Simulation summary

At the hybrid DFT (HSE06) level, InAl2P2Sb [Cm] shows a volume of 25 Å³ per atom.

At the DFT (r2SCAN) level, intermetallic SrMgSn [Pnma] (remark: may be too low, without LO-TO splitting) shows a highest phonon frequency of 239 cm-1.

According to DFT (r2SCAN), intermetallic UPd2Al3(11-21) [P6/mmm] has a work function of 4.0 eV.

At the r2SCAN+rVV10 level, rubidium thallium protactinium selenide (RbTl2PaSe4) [P2/m] shows an energy above hull of 40 meV/atom, a cohesive energy of 4.02 eV/atom, a density of 6.72 g/cm³ and a formation energy with spin-orbit coupling of -1.089 eV/atom.

At the DFT (r2SCAN) level, intermetallic CaYRhPt [P4mm] shows an interband ε2 (0.5 eV) of 121, an interband ε2 (0.75 eV) of 76, an interband ε2 (1 eV) of 53, an interband ε2 (1.25 eV) of 31, an interband ε2 (1.5 eV) of 20 and an interband ε2 (2 eV) of 11.

At the MACE-MPA-0 (machine-learned potential) level, intermetallic CoPt12Ni3 [P4/mmm] (remark: without LO-TO splitting) shows a highest zone-center phonon frequency of 191 cm⁻¹.

According to r2SCAN+rVV10, tetragonal GeO2 (100) grown on tetragonal PrOBr (001) has a work of separation of 0.21 J/m², a shortest distance across of 3.16 Å and an interface dipole of 0.16 eV.

At the DFT (r2SCAN) level, palladium selenide (Pd3Se2) [R32] shows a bulk modulus of 98 GPa.